Computed values

Compound; Space group; Theory; Result
C10H11NOS; P-1; r2SCAN+rVV10; "electron m* at 5° relative to the a axis 1.6 m_e; conduction-band effective mass 5° off the ac-plane normal 4.0 m_e; conduction-band effective mass at 4° from the normal to the (001) plane 38 m_e"
Tl₃RbBr₄; Cmmm; r2SCAN+rVV10; "me*[001] 0.29 m_e; me* along a 0.29 m_e; electron effective mass me* along the b direction 0.99 m_e"